Simulation summary

Compound, Functional, Static relative permittivity
yellow-phase RbSnI₃, r²SCAN and r²SCAN+rVV10, 19.5